Calculated properties

We ran r2SCAN on Sn2MnS4 (space group No. 74) and found that its mean Bader charge on manganese atoms is 1.29 e, its mean Bader charge on tin atoms is 1.29 e and its mean Bader charge on sulfur atoms is -0.97 e.